First-principles data

crystal, space group, case, method, remark, calculated bandgap energy [eV]
SrIn₂Bi, -, "(100)-oriented film, around 10 Å in thickness, indices relative to the ordered structure's axes", HSE06 hybrid DFT, -, 0.0
Sc4RhIn, F-43m, -, r2SCAN meta-GGA, -, 0.0
CdZnTe₂, R3m, (0001)-plane biaxial strain: -3%, GW (G0W0@PBE), -, 1.6
La₂Sc₂Ge₂N, I4/mmm, -, DFT (PBEsol), -, 0.0
CdInBr₃, Pnma, -, HSE06 hybrid DFT, -, 2.7
La₃ONS₂, C2/m, -, HSE06 hybrid DFT, -, 2.9
La₃Gd₅O₁₂, I2₁2₁2₁, -, HSE06 hybrid DFT, -, 5.2
C22H24O4S2, P-1, -, HSE06 hybrid DFT, -, 3.3
BaPbS2, R-3m, -, HSE06 hybrid DFT, -, 2.6
Au₂Pb₅, R3̄m, -, HISS+SOC, -, 0.0
Be2Zn3S5, R3m, at 5 GPa, TASK, -, 3.8
YInSe2, R3m, -, HSE06 hybrid DFT, -, 1.1
RbLuBeSe₃, Cmcm, -, HSE06 hybrid DFT, -, 3.0
C2H9N4Te4P, Cc, -, HSE06+D3(BJ), -, 1.7
TaNbAs₄, P1, -, SCAN, -, 0.0
C3H8N10O, P-1, -, HSE06 hybrid DFT, -, 5.3
C₈H₇F₃O, P2₁2₁2₁, -, r²SCAN+rVV10, -, 4.4
ScZrTaO₆, P4₂nm, -, HSE06 hybrid DFT, -, 4.6
Mn(H₂PO₂)₂, R3̄, -, HSE06 hybrid DFT, -, 5.2
Mn₃Rh₅B₂, P4/mbm, -, r2SCAN meta-GGA, -, 0.0
C₉H₁₃Cl₂NO₂, P2₁, -, HSE06 hybrid DFT, -, 4.7
terbium iron garnet (Tb₃Fe₅O₁₂), -, -, RPBE, 4f levels left out, 0.8
CuSbF₅, C2/c, -, HSE06 hybrid DFT, -, 4.5
Ti₃RhC, Cmcm, -, r2SCAN meta-GGA, -, 0.0